Calculated properties

## aluminum tantalate in Cmc21
SevenNet-l3i5 (machine-learned potential) results
volume of the unit cell (Z = 4): 293.5 Å³
volume per atom: 12.23 Å³

## Ti4SnSe10 in P-3m1
rev-vdW-DF2 results
volume of the unit cell (15 atoms): 337.4 Å³
volume per atom: 22.49 Å³